zinc-blende GaP [F-43m], Ni on Ga's site; r2SCAN with HSE06 band edges (remark: further charges may be stable); emission width at 300 K (electron capture at charge 0): 0.26 eV
KNdS₂ [R-3m], nitrogen incorporated on the sulfur sublattice; r2SCAN+rVV10 with HSE06 band edges (remark: further charges may be stable); emission width at 300 K (electron capture at charge 0): 0.43 eV